Calculated properties

Calculations on a-Sn₂₄.₆Al₁₀.₅O₆₄.₉ with r2SCAN+rVV10 (remark: a learned potential made the glass) yield a density of 5.814 g/cm³, a Young's modulus of 149.116 GPa, a mean coordination of the cations of 5.599, a mean bond length of 2.010 Å and a formation energy of -2.119 eV/atom.

With r2SCAN+rVV10, we obtain for KSiB3 (space group R-3m) a density of 2.58 g/cm³ and a cohesive energy of 5.04 eV/atom.